Simulation summary

orthorhombic ordered Sr₀.₅Ca₀.₅ (Pmma, No. 51) by r2SCAN -> magnetization M 0.01 μ_B/atom
rhombohedral Ag₂Cr₃S₈Ta (R-3m, No. 166) by r2SCAN -> magnetization M 0.00 μ_B/atom